Computed values

Calculations on LaYAuZn (F$\bar{4}$3m, cubic) with r2SCAN yield a mean Bader basin volume (La) of 23.0 Å³, a mean Bader basin volume (Y) of 17.6 Å³, a mean Bader basin volume (Au) of 33.0 Å³ and a mean Bader basin volume (Zn) of 26.0 Å³.